First-principles data

* Ta2V3Co (space group R-3m): PET-OMat-S (machine-learned potential) Voigt–Reuss–Hill shear modulus 79.77 GPa, Young's modulus (Voigt–Reuss–Hill average) 211.0 GPa, elastic modulus C11 296.6 GPa, elastic modulus C12 143.5 GPa, elastic modulus C13 144.1 GPa, elastic modulus C33 327.3 GPa
* gold tin arsenide (AuSnAs) (space group No. 5): HSE06+SOC intrinsic Seebeck coefficient at room temperature -59 μV/K, intrinsic Seebeck coefficient at 600 K -48 μV/K, intrinsic Seebeck coefficient at 900 K -32 μV/K